Computed values

r²SCAN+SOC gives n-type conduction in CaPb$_2$UO$_6$ (space group P2$_1$/c, monoclinic) (remark: The undoped crystal's own electrons and holes change the coefficient by 10 μV/K or more up to 10¹⁸ per cm³ at 900 K, and the second set's often at heavier doping and lower temperature too. Those values hang on the gap, and on giving electrons and holes the same relaxation time. r2SCAN usually makes a gap too narrow. HSE06 gives these bands a gap of 3.03 eV; The electrons are so heavy that they may hop rather than move in bands, which the calculation assumes) a thermopower at 300 K for a doping level of 1e+18 cm⁻³ of -798 μV K⁻¹, a thermopower at 300 K for a doping level of 1e+19 cm⁻³ of -599 μV K⁻¹, a thermopower at 300 K for a doping level of 1e+20 cm⁻³ of -401 μV K⁻¹ and a thermopower at 300 K for a doping level of 1e+21 cm⁻³ of -201 μV K⁻¹.
r2SCAN predicts that rock-salt InAs (space group Fm-3m) has an energy below which phonons contribute half of the electrical resistivity at 77 K of 8.9 meV.
r2SCAN gives Cu2O (space group I41/amd) a C$_{11}$ of 331 GPa, a C$_{12}$ of 101 GPa, a C$_{13}$ of 66.8 GPa, a C$_{33}$ of 60.2 GPa, a C$_{44}$ of 5.6 GPa and a C$_{66}$ of 33.6 GPa.
HISS gives Co$_2$HfSi$_2$ (space group I4/mmm, tetragonal) (+2% biaxial strain in the (110) plane, other dimensions held) a lowest Γ-point phonon frequency excluding acoustic modes (imaginary reported as negative) of 126.5 cm-1.
r2SCAN gives MgP$_2$ (space group Cmce, orthorhombic) (at 600 K) a cubic anharmonicity of the forces at classical thermal amplitudes as a percentage of the harmonic term of 26, a 100 × τ$_{4ph}$⁻¹/τ$_{total}$⁻¹ for heat-carrying modes of 15 and a percentage contribution of tunneling to thermal conductivity of 24.
r2SCAN predicts that Zr$_2$CuSb$_3$ (space group P$\bar{4}$m2, tetragonal) has a computed SOC-corrected band gap of 0.00 eV.
r2SCAN predicts that Pd$_2$Zn$_3$Al (space group C2/c, monoclinic) has a C$_{46}$ of -3.1 GPa.
r²SCAN+rVV10 gives Tl$_5$AtCl$_4$ (space group C2/m, monoclinic) a n(Tl 6s) per atom summed over filled states of 1.9, a thallium 6s band centre (filled states only, valence band top at zero) of -3.82 eV, a n(Tl 6p) per atom summed over filled states of 0.8, a n(At 6p) per atom summed over filled states of 5.1, an astatine 6p band centre (filled states only, valence band top at zero) of -1.18 eV and a n(Cl 3p) per atom summed over filled states of 5.4.
PET-MAD-S 1.6 (machine-learned potential) gives ZrAuCu$_2$ (space group Pmm2, orthorhombic) (remark: doubtful: it relaxed to a cell whose proportions differ from the given one's by over 8%) a compression modulus of 123 GPa.
r²SCAN+rVV10 gives NaNbO$_2$ (space group P6$_3$/mmc, hexagonal) a density of 5.69 g/cm³, a formation energy ΔE$_{cp}$ relative to the most competing phases of -101 meV atom⁻¹ and an E$_{coh}$ of 5.92 eV/atom.
HSE06+SOC predicts that Ta$_2$NiSe$_7$ (space group C2/m, monoclinic) has an intrinsic Seebeck coefficient at 300 K with DOS scattering of -20 μV K⁻¹, an intrinsic Seebeck coefficient at 600 K with DOS scattering of -34 μV K⁻¹ and an intrinsic Seebeck coefficient at 900 K with DOS scattering of -47 μV K⁻¹.
PET-OMat-S (machine-learned potential) predicts that In$_2$GaAl$_3$N$_6$ (space group P3m1, trigonal) has an atomic volume of 12.5 Å3/atom.
r²SCAN+U predicts that Sr$_2$MnMoO$_6$ (space group P2$_1$/c, monoclinic) has an electron effective mass along [010] of 1.8 mₑ, an effective mass of electrons at an angle of 2° to the crystallographic c axis of 2.9 mₑ and a CB effective mass m$_e$* at 2° from the a* direction of 9.9 mₑ.
r²SCAN+rVV10 gives GeI$_2$ (germanium(II) iodide) (space group P6$_3$mc, hexagonal) an average on-site force constant of Ge of 48 N/m and an average on-site force constant of I of 47 N/m.
r2SCAN predicts that Mn$_6$Sn$_2$CN (space group P4/mmm, tetragonal) has a reflectivity (450 nm) of 43 %, a reflectivity (550 nm) of 46 %, a reflectivity (633 nm) of 51 % and a reflectivity (650 nm) of 52 %.
r2SCAN gives Ba$_2$Mg$_2$Pd (space group C2/c, monoclinic) an absolute value of the nuclear quadrupole coupling constant of magnesium of 5.26 MHz, a highest-frequency Mg NQR line of 1.47 MHz, a main component V$_{zz}$ of the EFG tensor at Pd of -6.24 ×10²¹ V/m², a η$_Q$(Pd) of 0.40, an absolute value of the nuclear quadrupole coupling constant of palladium of 99.6 MHz and a highest-frequency Pd NQR line of 29.0 MHz.